crystal; space group; system; method; surface ionization energy [eV]
BaLaAgSe3; Cmcm; (011) slab, terminated by Ag over Se, from the bulk band edges; r2SCAN+rVV10; 5.61
MgLa2SiO6; I4/m; (100) slab, 10.7 Å thick layer; PBEsol+D3(BJ); 5.99